First-principles data

When TiAgAuGa (space group P4/nmm) is calculated with HSE06 hybrid DFT (remark: another spin order may be lower), the M_tot is 1.25 μB per formula unit.

When CaLaCrO4F3 (space group Cc, #9) is calculated with r2SCAN meta-GGA, the M_tot is 0.00 μB per formula unit.

When Hf5Co3 (space group P6_3/mcm, #193) is calculated with r2SCAN meta-GGA, the M_tot is 0.00 μB per formula unit.

When Ni9Cd2B9 (space group Cmcm) is calculated with r2SCAN meta-GGA, the total spin moment per formula unit is 0.00 μB.

When Th3P4-type La3Te4 is calculated with DFT (PBEsol), the net moment per formula unit is 0.00 μB.

When Ag2SiF7 (space group C2/c, #15) is calculated with r2SCAN+rVV10, the magnetic moment per formula unit is 0.00 μB.

When Cu4Hf3O8 (space group R-3m, #166) is calculated with r2SCAN meta-GGA, the magnetic moment is 0.00 μB per formula unit.

We ran r2SCAN meta-GGA on GdCr2GeSi (space group I4mm, #107) and found that its magnetic moment is 7.08 μB per formula unit.

We ran r2SCAN+rVV10 on Sc3CoIn2 (space group P4/mmm) and found that its magnetic moment is 0.64 μB/formula unit.

We ran DFT (PBE) on GdB2C2 (space group P4/mbm) (remark: other calculations of this phase find no net moment) and found that its net moment per formula unit is 6.97 μB.

We ran r2SCAN meta-GGA on LiFeBr4 (space group Cmmm, #65) (remark: doubtful: it relaxed to a cell whose proportions differ from the given one's by over 8%) and found that its total magnetization per formula unit is 0.00 μB.

When IrPt2B3 (space group C2/m) is calculated with r2SCAN meta-GGA, the magnetic moment per formula unit is 0.00 μB.

We ran r2SCAN meta-GGA on Ru7RhGe12 (space group P2_12_12, #18) and found that its total magnetization per formula unit is 0.00 μB.

We ran r2SCAN meta-GGA on NaMn2AsO6 (space group R3, #146) and found that its total spin moment is 2.0 μB per formula unit.

When TiNb2Co (space group Imm2, #44) is calculated with r2SCAN meta-GGA (remark: another spin order may be lower), the net magnetic moment is 1.12 μB per formula unit.

We ran rSCAN on EuSi2 (space group P4_132, #213) (remark: another spin order may be lower) and found that its total magnetization per formula unit is 6.99 μB.

We ran r2SCAN meta-GGA on DyVO4 (space group I4_1/amd, #141) (remark: other calculations of this phase find no net moment) and found that its net moment per formula unit is 5.00 μB.

When FeNbO2F4 (space group C2, #5) is calculated with r2SCAN+U+rVV10, the total magnetization per formula unit is 0.00 μB.

We ran r2SCAN+rVV10 on ZrNb2O6F2 (space group Cm, #8) and found that its magnetic moment per formula unit is 0.00 μB.

When AgZn6InTe8 (space group P-42m) is calculated with r2SCAN+rVV10, the total magnetic moment is 0.00 μB per formula unit.

When WSi7Se8S7F (space group P1, #1) is calculated with r2SCAN+rVV10 (remark: the magnetic order is undecided), the magnetic moment is 3.00 μB/formula unit.

We ran HSE06 hybrid DFT on α-UO3 (space group P-3m1, #164) and found that its net moment per formula unit is 0.00 μB.

When Os7RhSi8 (space group R3, #146) is calculated with r2SCAN meta-GGA, the total magnetization per formula unit is 0.97 μB.

We ran r2SCAN+D4 on red bronze KMo3O9 (space group C2/m) and found that its total magnetic moment is 0.00 μB per formula unit.

When MnFe2Pd (space group P4/nmm, #129) is calculated with r2SCAN meta-GGA, the net moment is 5.8 μB/formula unit.

We ran r2SCAN+rVV10 on CsAg (space group Fm-3m, #225) and found that its net moment per formula unit is 0.00 μB.

We ran r2SCAN meta-GGA on SnSi2O6 (space group C2/c, #15) and found that its total magnetic moment is 0.00 μB per formula unit.

We ran r2SCAN meta-GGA on AlVCl6 (space group R-3, #148) (remark: another spin order may be lower) and found that its total magnetic moment per formula unit is 2.0 μB.

When MgAgZn (space group Cmcm) is calculated with r2SCAN meta-GGA, the total magnetic moment is 0.00 μB/formula unit.

When Rb4Ba6Ni5Ir5O30 (space group P-3m1, #164) is calculated with r2SCAN meta-GGA (remark: the magnetic order is undecided), the magnetic moment is 21.0 μB per formula unit.

We ran r2SCAN meta-GGA on NaZn4Sb3 (space group P63/mmc) and found that its net moment is 0.00 μB/formula unit.

When ErIrSi3 (space group I4mm, #107) is calculated with LDA (VWN) (remark: other calculations of this phase find no net moment), the magnetic moment is 2.42 μB/formula unit.